First-principles data

Within r2SCAN+rVV10 shifted to the HSE06 gap, BaCaZnP2 (Cmc21) is found to have a long-wavelength refractive index of 2.96, an ε∞ of 8.73, a refractive index n (λ = 589 nm) of 3.58, a birefringence in the long-wavelength limit of 0.069, a Δn(589 nm) of 0.474 and a direct optical absorption onset E_onset at 1 μm⁻¹ of 1.69 eV. PbSnBr4 (P2/m) was studied in r2SCAN shifted to the HSE06 gap+SOC, where its long-wavelength refractive index equals 2.29, its ε∞ equals 5.26, its refractive index n (λ = 589 nm) equals 2.46, its birefringence in the long-wavelength limit equals 0.092, its Δn(589 nm) equals 0.112 and its direct optical absorption onset E_onset at 1 μm⁻¹ equals 2.75 eV. Ba2CrTaSe6 (C2/m) was studied in r2SCAN+rVV10 shifted to the HSE06 gap, where its long-wavelength refractive index equals 3.36, its ε∞ equals 11.3, its refractive index n (λ = 589 nm) equals 3.94, its birefringence in the long-wavelength limit equals 0.175, its Δn(589 nm) equals 1.077 and its direct optical absorption onset E_onset at 1 μm⁻¹ equals 1.30 eV. Within r2SCAN+U shifted to the HSE06 gap, CeTiF7 (P21) is found to have a long-wavelength refractive index of 1.56, an ε∞ of 2.42, a refractive index n (λ = 589 nm) of 1.60, a birefringence in the long-wavelength limit of 0.026, a Δn(589 nm) of 0.046 and a direct optical absorption onset E_onset at 1 μm⁻¹ of 2.57 eV. Mg30MnNbO32 (P4/mmm) was studied in r2SCAN+U shifted to the HSE06 gap, where its long-wavelength refractive index equals 1.74, its ε∞ equals 3.04, its refractive index n (λ = 589 nm) equals 1.76, its birefringence in the long-wavelength limit equals 0.003, its Δn(589 nm) equals 0.005 and its direct optical absorption onset E_onset at 1 μm⁻¹ equals 3.21 eV. Within r2SCAN+rVV10 shifted to the HSE06 gap, Cs2CuBr3 (C2/c) is found to have a long-wavelength refractive index of 1.75, an ε∞ of 3.06, a refractive index n (λ = 589 nm) of 1.78, a birefringence in the long-wavelength limit of 0.064, a Δn(589 nm) of 0.072 and an Abbe's number of 33. Within r2SCAN shifted to the HSE06 gap, diopside (CaMgSi2O6) (C2/c) is found to have a long-wavelength refractive index of 1.66, an ε∞ of 2.75, a refractive index n (λ = 589 nm) of 1.67, a birefringence in the long-wavelength limit of 0.030, a Δn(589 nm) of 0.031 and an Abbe's number of 75. Experiment gives it a refractive index of 1.685 (diopside, single crystal, at 589 nm, mean of the principal indices) and a size of the birefringence of 0.03 (diopside, single crystal, at 589 nm, natural mineral, gamma minus alpha). Within r2SCAN+rVV10 shifted to the HSE06 gap, Cs3PdO2 (Pnnm) is found to have a long-wavelength refractive index of 2.04, an ε∞ of 4.15, a refractive index n (λ = 589 nm) of 1.93, a birefringence in the long-wavelength limit of 0.066, a Δn(589 nm) of 0.391 and a direct optical absorption onset E_onset at 1 μm⁻¹ of 1.80 eV. Within r2SCAN shifted to the HSE06 gap+SOC, Sr6Bi2SbN (P21/c) is found to have a long-wavelength refractive index of 3.09, an ε∞ of 9.52, a refractive index n (λ = 589 nm) of 3.74, a birefringence in the long-wavelength limit of 0.115, a Δn(589 nm) of 0.296 and a direct optical absorption onset E_onset at 1 μm⁻¹ of 0.76 eV. Ca5TaN5 (Pbcm) was studied in r2SCAN shifted to the HSE06 gap, where its long-wavelength refractive index equals 2.31, its ε∞ equals 5.33, its refractive index n (λ = 589 nm) equals 2.45, its birefringence in the long-wavelength limit equals 0.034, its Δn(589 nm) equals 0.064 and its direct optical absorption onset E_onset at 1 μm⁻¹ equals 2.83 eV. Within r2SCAN shifted to the HSE06 gap, Ho2Cu2O2SeS (P4mm) is found to have a long-wavelength refractive index of 2.54, an ε∞ of 6.45, a refractive index n (λ = 589 nm) of 2.70, a birefringence in the long-wavelength limit of 0.096, a Δn(589 nm) of 0.144 and a direct optical absorption onset E_onset at 1 μm⁻¹ of 2.54 eV. Within r2SCAN shifted to the HSE06 gap, SrAuScS3 (Pnma) is found to have a long-wavelength refractive index of 2.72, an ε∞ of 7.42, a refractive index n (λ = 589 nm) of 2.96, a birefringence in the long-wavelength limit of 0.050, a Δn(589 nm) of 0.043 and a direct optical absorption onset E_onset at 1 μm⁻¹ of 0.88 eV. C15H15NO5 (P-1) was studied in r2SCAN+rVV10 shifted to the HSE06 gap, where its long-wavelength refractive index equals 1.77, its ε∞ equals 3.13, its refractive index n (λ = 589 nm) equals 1.84, its birefringence in the long-wavelength limit equals 0.418, its Δn(589 nm) equals 0.522 and its Abbe's number equals 13. C18H17BrO4 (P-1) was studied in r2SCAN+rVV10 shifted to the HSE06 gap, where its long-wavelength refractive index equals 1.89, its ε∞ equals 3.57, its refractive index n (λ = 589 nm) equals 2.05, its birefringence in the long-wavelength limit equals 0.660, its Δn(589 nm) equals 0.966 and its direct optical absorption onset E_onset at 1 μm⁻¹ equals 2.89 eV. SrCa2WN4 (Pbca) was studied in r2SCAN shifted to the HSE06 gap, where its long-wavelength refractive index equals 2.26, its ε∞ equals 5.11, its refractive index n (λ = 589 nm) equals 2.36, its birefringence in the long-wavelength limit equals 0.026, its Δn(589 nm) equals 0.030 and its Abbe's number equals 17. Cs2Rb3PuO6 (C2/m) was studied in r2SCAN shifted to the HSE06 gap, where its long-wavelength refractive index equals 1.87, its ε∞ equals 3.52, its refractive index n (λ = 589 nm) equals 1.94, its birefringence in the long-wavelength limit equals 0.010, its Δn(589 nm) equals 0.014 and its Abbe's number equals 15.